Calculated properties

Crystal	Space group	System	Method	Remark	Result
BaP8	No. 2	mobile holes (h⁺)	HSE06 with spin–orbit coupling	-	Seebeck coefficient at 900 K (doping 1e+18 per cm³) 669 μV/K; Seebeck coefficient at 900 K (doping 1e+19 per cm³) 472 μV/K; Seebeck coefficient at 900 K (doping 1e+20 per cm³) 275 μV/K; Seebeck coefficient at 900 K (doping 1e+21 per cm³) 85 μV/K
GeNb2O6	No. 15	-	r2SCAN	-	quadrupole coupling size (Nb) 43.7 MHz; highest NQR line (Nb) 7.26 MHz
alpha-Bi2O3	-	vacant Bi site, site 4e at 0.02 0.18 0.36, in the growth that favours it most	r2SCAN with HSE06 band edges	further charges may be stable	formation energy with Fermi level at valence band top (charge +3) 2.45 eV; formation energy with Fermi level at valence band top (charge +2) 2.17 eV; formation energy with Fermi level at valence band top (charge +1) 3.10 eV; formation energy with Fermi level at valence band top (charge 0) 3.78 eV; formation energy with Fermi level at valence band top (charge -1) 4.49 eV; formation energy with Fermi level at valence band top (charge -2) 5.49 eV
BaAu2Sn	No. 166	Cd replacing Au, 1 in 16	r2SCAN+SOC	doubtful: it includes the strain energy of another functional's geometry	substitution energy 0.4 eV
MgCd2S2Te	No. 156	+4.5% biaxial strain in the (0001) plane, other dimensions held	SevenNet-l3i5 (machine-learned potential)	-	lowest optical phonon at the zone centre (negative if imaginary) 37.88 cm⁻¹
CaMg2MnS4	I4/mmm	at 300 K	r2SCAN	-	median free path (heat carriers) 6.6 nm; median speed (heat carriers) 3.3 km/s; median lifetime (heat carriers) 2.3 ps
FeNiPt8	No. 10	-	PBEsol	-	volume 14 Å³ per atom
Ca2H3Br	No. 164	neutral vacant Br site, 54-atom cell, from the pure elements	MS2	doubtful: it includes the strain energy of another functional's geometry	defect formation energy 4.1 eV
ordered GaTe0.5S0.5	No. 186	-	PBEsol+D3(BJ)	without LO-TO splitting	top optical phonon 323 cm⁻¹
Eu3US6	R-3	-	HSE06	-	computed gap of one spin 3.49 eV
skippenite (Bi2TeSe2)	No. 166	(0001)-oriented surface, Se-terminated, with Bi beneath, from the bulk band edges	r2SCAN+rVV10	-	surface electron affinity 4.8 eV
Cu2MgSiTeSe3	Cm	-	r2SCAN	signs depend on the cell's orientation	ions' part of the Pockels coefficient (r51) -0.39 pm/V; ions' part of the Pockels coefficient (r13) 0.25 pm/V; ions' part of the Pockels coefficient (r42) 0.07 pm/V; ions' part of the Pockels coefficient (r23) -0.29 pm/V; ions' part of the Pockels coefficient (r53) -0.36 pm/V; ions' part of the Pockels coefficient (r31) -0.27 pm/V
BaCr2(P2O7)2	P-1	(001) surface, ending in O over PO, from the bulk band edges	r2SCAN+U	-	surface ionization energy 9.1 eV
AlB2-type YSi2(10-10)/cubic TiCoSb(110)	-	-	r2SCAN+rVV10	-	shortest distance across 2.21 Å; interface dipole 0.47 eV
Ni4Pd3Cu	No. 123	u: 3.0, double counting: fixed, bands: pbesol, kelvin: 600	PBEsol+DMFT at 600 K with U = 3 eV and a fixed double counting	-	magnetic ions' share of the states at the poorer edge of the gap by DMFT, taken as 0 if there is no gap or a wide band sets it 0.00 %
CaLaCu4	No. 44	spin-orbit: if heavy	phonons alone in r2SCAN, at 300 K	-	phonon-limited resistivity at 300 K in r2SCAN, with any correction for spin-orbit coupling 33.41 μΩ cm; mean free path of electrons at 300 K 5.02 nm
BaZnOSe	No. 186	-	r2SCAN	-	field gradient Vzz (Ba) 11.0 ×10²¹ V/m²; field gradient's asymmetry (Ba) 0.00; quadrupole coupling size (Ba) 62.7 MHz; highest NQR line (Ba) 31.4 MHz; field gradient Vzz (Zn) -7.18 ×10²¹ V/m²; field gradient's asymmetry (Zn) 0.00
BiMgO(PO4)	No. 14	-	r2SCAN shifted to the HSE06 gap	-	refractive index at 589 nm (at 43° from c) 1.87; refractive index at 589 nm (at 19° from a) 1.92; refractive index at 589 nm (along b) 1.92
Ag2HgGeTe2S2	No. 42	-	HSE06 with spin–orbit coupling	-	undoped Seebeck coefficient (a, 300 K) -28 μV/K; undoped Seebeck coefficient (a, 600 K) 66 μV/K; undoped Seebeck coefficient (a, 900 K) 77 μV/K; undoped Seebeck coefficient (b, 300 K) -649 μV/K; undoped Seebeck coefficient (b, 600 K) -366 μV/K; undoped Seebeck coefficient (b, 900 K) -289 μV/K
Sc2C	No. 166	-	BEEF-vdW	-	density of states within about 0.4 eV of the Fermi level 0.742 states/eV per atom
Ti2MoAlC2	No. 156	-	WC	-	density of states within about 0.4 eV of the Fermi level 0.383 states/eV per atom
CaNiGa4	No. 63	-	r2SCAN	-	elastic constant (C11) 150 GPa; elastic constant (C12) 33.7 GPa; elastic constant (C13) 63.4 GPa; elastic constant (C22) 142 GPa; elastic constant (C23) 45.2 GPa; elastic constant (C33) 116 GPa
Sc4Pt7Ga6	No. 229	-	r2SCAN	-	colour CIELAB (L*) 76; colour CIELAB (a*) 4; colour CIELAB (b*) 3; colour CIELAB (C*) 5
Sc2IrO6	No. 150	-	r2SCAN	-	largest atomic moment 1.14 μB; magnetisation 0.00 T; lead of parallel spins over the best other order -54 meV per magnetic atom
Sc3As2	No. 83	-	r2SCAN	-	states at the Fermi level per eV per atom of its element (Sc 3d) 0.99; states at the Fermi level per eV per atom of its element (As 4s) 0.005; states at the Fermi level per eV per atom of its element (As 4p) 0.054
ordered BeSnAs1.5P0.5	No. 5	Cr replacing Sn, in the growth that favours it most	r2SCAN with HSE06 band edges	-	formation energy with Fermi level in mid gap 1.50 eV
ZrPt5Cu2	I4/mmm	-	r2SCAN	-	nearest neighbours (Pt–Cu) 2.62 Å; nearest neighbours (Pt–Pt) 2.82 Å; nearest neighbours (Zr–Pt) 2.82 Å
hexagonal GeSb4Te7	-	conduction-band electrons	HSE06 with spin–orbit coupling	-	Seebeck coefficient at 600 K (doping 1e+19 per cm³) -184 μV/K; Seebeck coefficient at 600 K (doping 1e+20 per cm³) -101 μV/K
Ca3La3As2PS3	Cm	-	TASK	-	hole mass (harmonic mean over directions) 0.766 m_e
In3AsP2	No. 9	vacant As site	HSE06	further charges may be stable	transition level above valence band (+1/-1) 0.83 eV; transition level below conduction band (+1/-1) 0.24 eV
MgAu12In3	No. 123	-	r2SCAN	-	permittivity at 633 nm (ε1) -14; permittivity at 633 nm (ε2) 10
BeMnAlBO6	No. 14	-	HSE06	-	energy of formation -2.4 eV per atom